formula	symmetry	case	functional	strain perpendicular to the (001) plane [%]
Y4Au3Zn	P4/mmm	-1% biaxial strain parallel to (001)	DFT-r2SCAN	0.968